DFT results

crystal & symmetry & case & functional & calculated band gap [eV] & expt. \\
\hline
AgV$_4$S$_8$ & No. 216 & - & hybrid DFT (HSE06) & 0.0 & - \\
PbPtTeO$_6$ & No. 163 & - & DFT (r2SCAN) & 2.1 & - \\
Ni2In & P-3m1 & - & DFT (PBEsol) & 0.0 & - \\
Li$_2$CrInO$_4$ & No. 12 & - & hybrid DFT (HSE06) & 4.1 & - \\
Fr$_2$SbCl$_5$ & No. 107 & - & hybrid DFT (HSE06) & 4.0 & - \\
PdMn$_7$ & No. 225 & -3% biaxial strain in the (001) plane & PBEsol+DMFT & 0.0 & - \\
ScRu2In & Fm-3m & - & hybrid DFT (HSE06) & 0.0 & - \\
NaFeCl$_5$ & No. 15 & - & r2SCAN+U+rVV10 & 0.4 & - \\
TiGe$_2$C$_3$ & No. 186 & on the lattice of TiSi2C3 & hybrid DFT (HSE06) & 1.6 & - \\
Mo$_2$Co$_3$Si & No. 194 & on the lattice of Mn2Co3Si & hybrid DFT (HSE06) & 0.0 & - \\
CaAg$_2$InCl$_8$ & No. 10 & - & hybrid DFT (HSE06) & 0.7 & - \\
La2Sc2Si2C & I4/mmm & - & hybrid DFT (HSE06) & 0.0 & - \\
Tl3NpF8 & Pm-3m & - & DFT (r2SCAN) & 0.6 & - \\
C$_9$H$_{12}$N$_4$O & No. 2 & - & hybrid DFT (HSE06) & 4.7 & - \\
trigonal BaSi2 & P-3m1 & +1.5% biaxial strain in the (11-20) plane & MS1 & 0.0 & unstrained BaSi2 (orthorhombic BaSi2 type, Pnma): band gap = 1.3 eV (300 K, indirect) \\
Cd$_2$Be$_4$Se$_3$Te$_3$ & No. 156 & - & evGW@r2SCAN & 1.8 & - \\
ZnBe15O16 & P-4m2 & - & hybrid DFT (HSE06) & 4.9 & - \\
La$_2$MgZnS$_5$ & No. 36 & - & hybrid DFT (HSE06) & 2.0 & - \\
ScGa$_5$B$_2$N$_8$ & No. 156 & on the lattice of ScAl5B2N8 & hybrid DFT (HSE06) & 3.3 & - \\
TlInSn$_2$Bi$_2$ & No. 6 & 1 + 1 superlattice & hybrid DFT (HSE06) & 0.0 & - \\
Li$_3$AgGe$_2$O$_6$ & No. 4 & - & DFT-LDA & 1.2 & - \\
cubic SrZrO3 & Pm-3m & - & hybrid DFT (HSE06) & 4.9 & - \\